DFT-PBEsol gives AgSnGe2Te4 in P2/m (+1.5% uniaxial strain along [010]) a N(E) within ~0.2 eV of EF of 0.441 states/eV per atom, a strain energy of 1.155 meV per atom and a σ_uniaxial (tensile > 0) of 0.860 GPa.

DFT-PBEsol predicts that Al7PAs4Sb2 in R3m has a heat of formation of -0.33 eV atom⁻¹.

r²SCAN shifted to the HSE06 gap gives Ba5Ta2O9(O2) in C2/c an E_onset (direct absorption, α = 1/μm) of 5.10 eV, a calculated absorption onset energy minus bandgap of 0.45 eV, an E_onset (direct absorption, α = 10/μm) of 6.14 eV, a 589 nm absorption coefficient due to k-conserving transitions of 0.00 per μm and an ideal PCE at 0.5 μm absorber thickness (direct transitions only) of 0.0 %.

r²SCAN+rVV10 predicts that CaPt4Bi12 in Im-3 has an ε′(633 nm) of -7.3 and an imaginary part of the dielectric function at 633 nm of 25.

DFT (r2SCAN) gives CaO2 in Cmcm a c-axis hole effective mass of 1.3 mₑ, a mh* (∥ b) of 1.5 mₑ and a hole eff. mass (a direction) of 2.3 mₑ.

DFT (r2SCAN) gives Sc2FeGe2 in Pbam a heat of formation of -0.64 eV atom⁻¹.

hybrid DFT (HSE06) predicts that the point defect Ru_Ge in GeO2 glass (mean over sites) (remark: this method missed its lab check; a learned potential made the glass; often inside a band) has an Et − EV, vertical transition +1 → +2 of -0.26 eV, a vertical defect level below Ec, charge state +1 to +2 of 5.49 eV, an Et − EV, vertical transition 0 → -1 of 5.22 eV and a vertical defect level below Ec, charge state 0 to -1 of 0.01 eV.

DFT (r2SCAN) predicts that Na2DyPuO6 in R3 has an average volume per atom of 13.8 A^3/atom.

r²SCAN with hybrid band edges predicts that a-Ca0.6Si0.4O1.2N0.13 on top of 4H-SiC (remark: a learned potential made the glass) has a barrier height for holes going from the semiconductor to the insulator of 2.398 eV.

HISS predicts that the point defect Sn_Pt in Pt2CuAl in P4/mmm (1 in 16) has a N(E) within ~0.4 eV of EF of 0.200 states/eV per atom.

DFT (r2SCAN) predicts that Ga3O3(AsO4) in R3m has an electron polaron coupling constant α of 1.49, a polaronic binding energy of a conduction electron of 101 meV, an electron-polaron mass m_pol of 0.40 mₑ, a Fröhlich α (holes) of 6.15 and a mean longitudinal optical phonon energy of 67 meV.

MS1 gives ordered Mg0.5Zn0.5O in Cmmm (-0.75% biaxial strain in the (001) plane) an average volume per atom of 12.4 A^3/atom.